Computed values

CuS [Cmcm] by LDA -> unit cell volume 378.3 Å³, number of atoms in the cell 24
Ir4Zn3In3 [P2/m, No. 10] by PBEsol -> unit cell volume (10 atoms) 174.0 Å³
CuOs2O6 [Immm, No. 71] by r2SCAN+U -> unit cell volume (36 atoms) 400.3 Å³
In2Sn2O7 [Fd-3m, No. 227] by r²SCAN -> unit cell volume 1072 Å³, number of atoms in the cell 88
ordered BaSe0.8Te0.2 [Immm, No. 71] by PBEsol -> unit cell volume 728.8 Å³, number of atoms in the cell 20, volume per atom 36.44 Å³
AsSb3Se6 [Cm, No. 8] by MACE-MPA-0+D3(BJ) (machine-learned potential) -> unit cell volume 502.7 Å³, number of formula units Z 2
Ga5N2As3 [R3m, No. 160] by PBEsol+D3 -> unit cell volume (hexagonal axes, 30 atoms) 539.0 Å³, volume per atom 17.97 Å³
Lu3Sc3P2As3Sb [Cm, No. 8] by PET-MAD-S 1.6 (machine-learned potential) -> unit cell volume (24 atoms) 523.4 Å³, volume per atom 21.81 Å³
Au3Mg4 [I4/mmm] by r²SCAN -> unit cell volume 258.9 Å³, number of atoms in the cell 14
PdIrSi2 [P21/m, No. 11] by MACE-MPA-0 (machine-learned potential) -> unit cell volume (Z = 2) 117.9 Å³
Mg4HgO5 [C2/m, No. 12] by r²SCAN -> unit cell volume 208.0 Å³, number of formula units Z 2, volume per atom 10.40 Å³
Bi2CuInO6 [P-1, No. 2] by r2SCAN+rVV10 -> unit cell volume 524.4 Å³, number of atoms in the cell 40